CaMgMn3O8 (Cm) | GGA-PBEsol | unit cell volume (Z = 2) 278.0 Å³ | volume per atom 10.69 Å³
Cd2Mg2ZnSe5 (R3m) | r²SCAN | unit cell volume (hexagonal axes) 797.1 Å³ | number of formula units Z 3
La2PdPtAl2N2 (P2_1/m) | PET-OMat-S (machine-learned potential) | unit cell volume 283.3 Å³ | number of formula units Z 2
La2AlIrO6 (P21/c) | GGA-PBEsol | unit cell volume (Z = 2) 232.6 Å³
GdNiO3 (Pnma) | r²SCAN | unit cell volume 215.0 Å³ | number of formula units Z 4 | volume per atom 10.75 Å³
RbKCl4 (P-1) | GGA-PBEsol | unit cell volume 397.6 Å³ | number of formula units Z 2
GaAl2P3 (P3m1) | GGA-PBEsol | unit cell volume 122.1 Å³ | number of formula units Z 1
YHfNi (Cmcm) | r2SCAN+rVV10 | unit cell volume 260.5 Å³ | number of formula units Z 4 | volume per atom 21.71 Å³
CsPbI3 (Cmcm) | r²SCAN | unit cell volume (20 atoms) 940.3 Å³
SnGe (P6_3mc) | GGA-PBE | unit cell volume 119.8 Å³ | number of formula units Z 2
KGaF4 (I-4m2) | GGA-PBEsol | unit cell volume (Z = 2) 191.1 Å³
NiCu2Al (R3m) | MACE-MPA-0 (machine-learned potential) | unit cell volume (hexagonal axes) 147.9 Å³ | number of atoms in the cell 12 | volume per atom 12.32 Å³